First-principles data

Compound  Space group  Functional  Result
Hg3ZrF10  Cmcm  PBE0  unit cell volume 725.8 Å³; number of atoms in the cell 56
Y6N3SeS2  C2/m, #12  r2SCAN meta-GGA  volume of the conventional unit cell 434.9 Å³; number of atoms in the cell 24; volume per atom 18.12 Å³